Mn₃Cr₂Ge₃O₁₂ in Ia3̄d, cubic | r2SCAN+U | effective density of states in the valence band at room temperature: 1.2e+20 cm^-3 | energy offset ΔE to the next same-spin valence band: 0.00 eV | depth of the opposite-spin valence-band top below the VBM: 1.67 eV
NaCu2ZrCl8 in P-1 | r2SCAN+rVV10 | effective density of states in the valence band at room temperature: 2.3e+20 cm^-3 | energy offset ΔE to the next same-spin valence band: 0.16 eV | depth of the opposite-spin valence-band top below the VBM: 0.46 eV
LiPbMoF₆ in P3̄1c, trigonal | r2SCAN+U | effective density of states in the valence band at room temperature: 1.1e+20 cm^-3 | energy offset ΔE to the next same-spin valence band: 0.12 eV | depth of the opposite-spin valence-band top below the VBM: 1.78 eV
RbIn₂NpI₆ in R3, rhombohedral | r2SCAN+rVV10 | effective density of states in the valence band at room temperature: 1e+19 cm^-3 | energy offset ΔE to the next same-spin valence band: 0.11 eV | depth of the opposite-spin valence-band top below the VBM: 0.19 eV
Ca₂RhF₈ in C2/m, monoclinic | DFT-r2SCAN | effective density of states in the valence band at room temperature: 1.3e+21 cm^-3 | energy offset ΔE to the next same-spin valence band: 0.30 eV | depth of the opposite-spin valence-band top below the VBM: 0.28 eV
TlAgNpBr₆ in P3̄1c, trigonal | r2SCAN+rVV10 | effective density of states in the valence band at room temperature: 5e+19 cm^-3 | energy offset ΔE to the next same-spin valence band: 0.09 eV | depth of the opposite-spin valence-band top below the VBM: 0.04 eV
FePdTeO₆ in P4₂nm, tetragonal | r2SCAN+U | effective density of states in the valence band at room temperature: 3.2e+20 cm^-3 | energy offset ΔE to the next same-spin valence band: 0.05 eV | depth of the opposite-spin valence-band top below the VBM: 1.02 eV
Cs₂NaFe(CN)₆ in P2₁/c, monoclinic | DFT-r2SCAN | effective density of states in the valence band at room temperature: 7.1e+20 cm^-3 | energy offset ΔE to the next same-spin valence band: 0.00 eV | depth of the opposite-spin valence-band top below the VBM: 0.60 eV